Computed values

CuInSnTeSe₃ (P1) (+1.2% uniaxial strain along [010]) was studied in r2SCAN, where its strain energy equals 0.317 meV per atom and its stress along the uniaxial loading direction (positive for tension) equals 0.333 GPa.

Within PBEsol, CaZnHf₂O₆ (Imm2) (remark: without LO-TO splitting) is found to have a highest-frequency Γ mode without LO–TO splitting of 792 cm-1.

Within r²SCAN+U, GdYCr₂O₈ (I4̄m2) is found to have an energy above the ground-state hull of 4 meV per atom and a ρ_calc of 4.95 g/cm3.

Within r²SCAN+rVV10 with HSE06 band edges, the 2D heterostructure tin monoxide/zirconium nitride chloride (remark: this method failed a lab check: barrier for holes) is found to have a VBM of ZrNCl relative to SnO of -1.31 eV.